First-principles data

Y3Co2Ga (P4/mmm) / DFT-r2SCAN / E<sub>hull</sub>: 37 meV atom⁻¹ / cohesive energy: 4.42 eV/atom / DOS(E<sub>F</sub>): 0.42 per eV per atom / bare Sommerfeld coefficient: 5.88 mJ/(mol K²) / crystallographic density D<sub>x</sub>: 6.05 g/cc
Zn<sub>2</sub>Hf (No. 189) / DFT-r2SCAN / E<sub>hull</sub>: 0.0 meV atom⁻¹ / cohesive energy: 3.39 eV/atom / DOS(E<sub>F</sub>): 0.17 per eV per atom / bare Sommerfeld coefficient: 1.20 mJ/(mol K²) / crystallographic density D<sub>x</sub>: 10.49 g/cc / formation enthalpy with spin-orbit coupling: -0.292 eV/atom; vs expt.: Zn2Hf (cubic Laves, MgCu2 type, Fd-3m): Sommerfeld coefficient 19.8 mJ/(mol K²) (zero magnetic field, low-temperature heat capacity)
CeCo4B4-type Rh<sub>4</sub>LuB<sub>4</sub> / DFT-r2SCAN / E<sub>hull</sub>: 21 meV atom⁻¹ / cohesive energy: 6.27 eV/atom / DOS(E<sub>F</sub>): 0.44 per eV per atom / bare Sommerfeld coefficient: 9.36 mJ/(mol K²) / crystallographic density D<sub>x</sub>: 10.15 g/cc; vs expt.: Sommerfeld coefficient 26.01 mJ/(mol K²) (CeCo4B4 type, heat capacity)
Y6RhPd2 (Immm) / DFT-r2SCAN / E<sub>hull</sub>: 63 meV atom⁻¹ / cohesive energy: 4.84 eV/atom / DOS(E<sub>F</sub>): 0.73 per eV per atom / bare Sommerfeld coefficient: 15.48 mJ/(mol K²) / crystallographic density D<sub>x</sub>: 6.24 g/cc
Sn<sub>3</sub>NiBa<sub>2</sub> (No. 69) / DFT-r2SCAN / E<sub>hull</sub>: 65 meV atom⁻¹ / cohesive energy: 3.67 eV/atom / DOS(E<sub>F</sub>): 0.63 per eV per atom / bare Sommerfeld coefficient: 8.94 mJ/(mol K²) / crystallographic density D<sub>x</sub>: 5.88 g/cc / formation enthalpy with spin-orbit coupling: -0.584 eV/atom
In<sub>2</sub>Ag<sub>2</sub>Sr (No. 139) / DFT-r2SCAN / E<sub>hull</sub>: 55 meV atom⁻¹ / cohesive energy: 2.78 eV/atom / DOS(E<sub>F</sub>): 0.43 per eV per atom / bare Sommerfeld coefficient: 5.10 mJ/(mol K²) / crystallographic density D<sub>x</sub>: 6.83 g/cc
SnIrNiLaP (No. 129) / DFT-r2SCAN / E<sub>hull</sub>: 39 meV atom⁻¹ / cohesive energy: 5.35 eV/atom / DOS(E<sub>F</sub>): 0.37 per eV per atom / bare Sommerfeld coefficient: 4.40 mJ/(mol K²) / crystallographic density D<sub>x</sub>: 9.98 g/cc / formation enthalpy with spin-orbit coupling: -0.870 eV/atom
RhGe<sub>2</sub>Te<sub>2</sub>Se<sub>2</sub> (No. 12) / r2SCAN+rVV10 / E<sub>hull</sub>: 84 meV atom⁻¹ / cohesive energy: 3.76 eV/atom / DOS(E<sub>F</sub>): 0.32 per eV per atom / bare Sommerfeld coefficient: 5.25 mJ/(mol K²) / crystallographic density D<sub>x</sub>: 6.52 g/cc / formation enthalpy with spin-orbit coupling: -0.280 eV/atom
GaRu<sub>2</sub>Y<sub>6</sub> (No. 71) / DFT-r2SCAN / E<sub>hull</sub>: 35 meV atom⁻¹ / cohesive energy: 4.85 eV/atom / DOS(E<sub>F</sub>): 0.87 per eV per atom / bare Sommerfeld coefficient: 18.45 mJ/(mol K²) / crystallographic density D<sub>x</sub>: 5.86 g/cc
AuZr<sub>2</sub>Sc (No. 99) / DFT-r2SCAN / E<sub>hull</sub>: 93 meV atom⁻¹ / cohesive energy: 5.07 eV/atom / DOS(E<sub>F</sub>): 0.70 per eV per atom / bare Sommerfeld coefficient: 6.60 mJ/(mol K²) / crystallographic density D<sub>x</sub>: 8.13 g/cc / formation enthalpy with spin-orbit coupling: -0.377 eV/atom
AgCa<sub>2</sub>Ge (No. 123) / DFT-r2SCAN / E<sub>hull</sub>: 76 meV atom⁻¹ / cohesive energy: 3.22 eV/atom / DOS(E<sub>F</sub>): 0.37 per eV per atom / bare Sommerfeld coefficient: 3.48 mJ/(mol K²) / crystallographic density D<sub>x</sub>: 4.50 g/cc
Pt<sub>7</sub>Ni<sub>5</sub> (No. 65) / DFT-r2SCAN / E<sub>hull</sub>: 48 meV atom⁻¹ / cohesive energy: 5.33 eV/atom / DOS(E<sub>F</sub>): 0.98 per eV per atom / bare Sommerfeld coefficient: 27.6 mJ/(mol K²) / crystallographic density D<sub>x</sub>: 16.87 g/cc / formation enthalpy with spin-orbit coupling: -0.072 eV/atom